At the HSE06+D3 level, NaTaOCl₄ (space group No. 12) shows a conventional cell volume (Z = 2) of 326.9 Å³.
According to GGA-PBEsol, HfTi₂N₃ (space group No. 12) has a conventional cell volume of 241.4 Å³, a number of formula units Z of 4 and a volume per atom of 10.06 Å³.
According to OFR2, Sc₂WB₆ (space group No. 191) has a conventional cell volume (9 atoms) of 83.47 Å³.
At the BLYP level, P₂Se₅ (space group No. 14) (remark: it relaxed far from the starting structure) shows a conventional cell volume (28 atoms) of 4587 Å³.